Computed values

Compound & Space group & Functional & Result \\
\hline
KIBr & C2/m & LDA & theoretical band gap 1.9 eV \\
silicon(110) on barium triselenide (100), lattice match 4 & - & r2SCAN+rVV10 & work of interfacial separation 1.27 J/m^2; shortest film–substrate distance 2.29 Å; interface dipole barrier 0.457 eV \\